Simulation summary

We ran HSE06 hybrid DFT on a Mg2ZnO3(10-10) slab (P-3m1, No. 164) (outermost layer O (out of MgO), subsurface Mg (out of MgO) and ZnO, from the bulk band edges) and found that its surface electron affinity is 3.88 eV.
When dilute-limit Ca incorporation in Y3Mg7Ru (P63/mmc, No. 194) is calculated with r2SCAN meta-GGA (remark: it replaces Mg; with a chemical potential of -0.08 eV for the replaced atom), the solution energy relative to the elemental solute is -0.29 eV.
We ran r2SCAN meta-GGA on Cs3Ta(O2)4 (I-42m) (remark: signs depend on the cell's orientation) and found that its ionic contribution to the electro-optic coefficient r63 is 0.99 pm/V and its ionic contribution to the electro-optic coefficient r41 is 0.04 pm/V.
When AgAl5Te8 (P-42m, No. 111) is calculated with r²SCAN+rVV10, the NN Al–Te separation is 2.60 Å and the NN Ag–Te separation is 2.76 Å.
When gahnite (zinc aluminate) is calculated with first-order quasi-harmonic phonons in HSE06 (with r²SCAN's k-mesh correction), the proportion of the positive thermal expansion contribution cancelled by negative-Grüneisen phonons at 300 K in HSE06 is 0.00 %.
We ran r2SCAN meta-GGA on La5PtGa2 (Pbam) and found that its gallium electric field gradient (V_zz) is 2.65 ×10²¹ V/m², its EFG asymmetry parameter η at the Ga site is 0.45, its Ga NQCC (absolute value) is 11.0 MHz and its highest NQR transition frequency for Ga is 5.66 MHz.
When ordered PdTe0.5Se0.5S (P21, No. 4) (SL with (m, n) = (4, 4)) is calculated with DFT (PBEsol), the formation energy from the elements is -0.29 eV per atom.
We ran r²SCAN + SOC on SrLaAuTe2Se (Cmcm) (remark: The undoped crystal's own electrons and holes change the coefficient by 10 μV/K or more up to 10¹⁸ per cm³ at 900 K, and the second set's often at heavier doping and lower temperature too. Those values hang on the gap, and on giving electrons and holes the same relaxation time. r2SCAN usually makes a gap too narrow) and found that its thermoelectric power of the undoped crystal at 600 K is -194 uV/K and its thermoelectric power of the undoped crystal at 900 K is -133 uV/K.
We ran r2SCAN meta-GGA on TiRh3Al2 (P4/mmm, No. 123) and found that its formation energy from the elements is -1.04 eV per atom.
We ran r2SCAN meta-GGA on Y3Mn2Ga9 (Immm, No. 71) and found that its 4p orbital population per Ga atom (occupied states) is 2.3 and its occupied Ga 4p band center relative to the Fermi level is -3.62 eV.
We ran r²SCAN+rVV10 on Tl5Po2Cl (I4/mcm, No. 140) and found that its polonium electric field gradient (V_zz) is 10.8 ×10²¹ V/m², its EFG asymmetry parameter η at the Po site is 0.29, its chlorine electric field gradient (V_zz) is 1.22 ×10²¹ V/m², its EFG asymmetry parameter η at the Cl site is 0.00, its Cl NQCC (absolute value) is 2.40 MHz and its highest NQR transition frequency for Cl is 1.20 MHz.
We ran r2SCAN meta-GGA on Tl2SnF6 (P-3m1) and found that its VB1–VB2 splitting is 0.00 eV.
We ran r2SCAN meta-GGA on Sr2ZrIrO6 (P21/c) and found that its net magnetic moment μ is 0.10 μB per atom.
When P2Se (P21/m, No. 11) (T = 600 K) is calculated with r²SCAN+rVV10, the lattice thermal conductivity is 4.1 W/m·K, the monoisotopic lattice thermal conductivity is 4.2 W/m·K, the lattice thermal conductivity at a grain size of 100 nm is 3.2 W/m·K, the lattice thermal diffusivity is 2.2 mm²/s, the heat capacity at constant volume (C_v) is 1.88 MJ/(m³ K) and the mode-heat-capacity-weighted average anharmonic linewidth as a percentage of frequency is 2.1.
We ran r²SCAN+rVV10 with HSE06 band edges on P3121 GaPO4(0001) on P42/mnm SnO2(100), fit 2 and found that its valence band step from SnO2 to GaPO4 is -0.296 eV and its conduction band step from SnO2 to GaPO4 is 3.56 eV.
When ordered Ba0.5Sr0.25Ca0.25Se (Cmmm, No. 65) is calculated with DFT (PBEsol), the highest zone-center phonon frequency of the computed cell is 171.7 cm^-1, the mixing enthalpy with respect to Cmmm Ba3CaSe4 and Cmmm Sr3CaSe4 is 33.91 meV per atom, the directional harmonic mean hole mass ⟨1/m_h*⟩⁻¹ is 0.418 mₑ, the polycrystalline shear modulus in the Voigt-Reuss-Hill approximation is 25.76 GPa, the E_Hill is 64.57 GPa and the Poisson's ratio (Voigt–Reuss–Hill average) is 0.253.